{"compound": "Li2Pd3B", "space_group": "P4332", "method": "DFT-r2SCAN", "real part of the dielectric function at 633 nm": -2.0, "imaginary permittivity ε″ at 633 nm": 16}
{"compound": "Hf₂ZrNiCu₂Ga₃", "space_group": "Amm2", "method": "DFT-r2SCAN", "real part of the dielectric function at 633 nm": 2.3, "imaginary permittivity ε″ at 633 nm": 21}
{"compound": "Mg-Ir-Ga compound Mg₃Ir₂Ga", "space_group": "Fd3̄m", "method": "DFT-r2SCAN", "real part of the dielectric function at 633 nm": -0.99, "imaginary permittivity ε″ at 633 nm": 22}
{"compound": "strontium ruthenium germanide SrRu₂Ge₂", "space_group": "Fddd", "method": "DFT-r2SCAN", "real part of the dielectric function at 633 nm": 6.2, "imaginary permittivity ε″ at 633 nm": 14}
{"compound": "Ca-Cu-Al compound Ca₂Cu₇Al₁₂", "space_group": "P3̄", "method": "DFT-r2SCAN", "real part of the dielectric function at 633 nm": -8.6, "imaginary permittivity ε″ at 633 nm": 28}
{"compound": "Ca8Rh3Au2", "space_group": "Cmmm", "method": "DFT-r2SCAN", "real part of the dielectric function at 633 nm": -8.0, "imaginary permittivity ε″ at 633 nm": 13}
{"compound": "Ca5Pt3", "space_group": "I4/mcm", "method": "DFT-r2SCAN", "real part of the dielectric function at 633 nm": -7.9, "imaginary permittivity ε″ at 633 nm": 14}
{"compound": "Mg-Zn-Ga compound Mg₂Zn₁₅Ga₂", "space_group": "R3̄m", "method": "DFT-r2SCAN", "real part of the dielectric function at 633 nm": -32, "imaginary permittivity ε″ at 633 nm": 41}
{"compound": "Mg-Ni-Zn compound Mg₁₄NiZn", "space_group": "Amm2", "method": "DFT-r2SCAN", "real part of the dielectric function at 633 nm": -33, "imaginary permittivity ε″ at 633 nm": 18}
{"compound": "Ca-Au-Ga compound Ca₅AuGa₂", "space_group": "I4/mcm", "method": "DFT-r2SCAN", "real part of the dielectric function at 633 nm": -5.4, "imaginary permittivity ε″ at 633 nm": 14}
{"compound": "Sr-Ir-Al compound Sr₂IrAl₃", "space_group": "P6₃/mmc", "method": "DFT-r2SCAN", "real part of the dielectric function at 633 nm": 5.2, "imaginary permittivity ε″ at 633 nm": 16}
{"compound": "Ca-Ag-Sn compound CaAg₉Sn₂", "space_group": "R3̄m", "method": "DFT-r2SCAN", "real part of the dielectric function at 633 nm": -19, "imaginary permittivity ε″ at 633 nm": 13}
{"compound": "La-Y-Au-Bi compound LaYAu₂Bi₄", "space_group": "P4mm", "method": "r2SCAN+rVV10", "real part of the dielectric function at 633 nm": -4.9, "imaginary permittivity ε″ at 633 nm": 26}
{"compound": "La2Ir3Al", "space_group": "R-3m", "method": "DFT-r2SCAN", "real part of the dielectric function at 633 nm": 2.4, "imaginary permittivity ε″ at 633 nm": 23}
{"compound": "HfPd6Pt", "space_group": "P4/mmm", "method": "DFT-r2SCAN", "real part of the dielectric function at 633 nm": 5.6, "imaginary permittivity ε″ at 633 nm": 25}
{"compound": "Y-Mg-Ir-Zn compound Y₃MgIr₃Zn₂", "space_group": "Amm2", "method": "DFT-r2SCAN", "real part of the dielectric function at 633 nm": -3.7, "imaginary permittivity ε″ at 633 nm": 23}